* A15 Ti3Ir: optB88-vdW cell volume 125.3 Å³, number of atoms in the cell 8
* LaOs2GaCuC [P4mm]: HSE06 volume of the unit cell (Z = 1) 93.89 Å³
* β-titanium: revPBE volume of the unit cell (2 atoms) 35.19 Å³
* L12 TiAl3 [Pm-3m]: r²SCAN unit cell volume (Z = 1) 61.83 Å³
* PbO2 [P-1]: r²SCAN volume of the conventional unit cell 786.9 Å³, number of atoms in the cell 51, volume per atom 15.43 Å³
* LaPt3B [P6/mmm]: PW91 cell volume V 178.5 Å³, number of atoms in the cell 10
* ordered La2ZnSb2.5As1.5 [Pmm2]: r2SCAN+rVV10 conventional cell volume 371.4 Å³, number of atoms in the cell 14, volume per atom 26.53 Å³
* aluminum nitride: SevenNet-0 (machine-learned potential) unit-cell volume 42.48 Å³, number of formula units Z 2
* Bi2Sb2SeTe5 [C2/m]: PET-MAD-S 1.6+D3(BJ) (machine-learned potential) conventional cell volume 659.2 Å³, number of formula units Z 2, volume per atom 32.96 Å³
* La2YC2 [P-3m1]: r²SCAN unit cell volume (5 atoms) 119.4 Å³
* K2NaScF6 [I4/mmm]: PET-OMAD-S (machine-learned potential) volume of the conventional unit cell (20 atoms) 304.4 Å³, volume per atom 15.22 Å³
* Sc3Fe2 [P4132]: r²SCAN unit cell volume (20 atoms) 369.6 Å³